DFT results

## Pt in Pd at 500 K
DFT-r2SCAN results
free energy of solute segregation to grain boundaries: -0.078 eV
segregation energy at the most favorable site: -0.102 eV
solute misfit volume: 0.218 Å3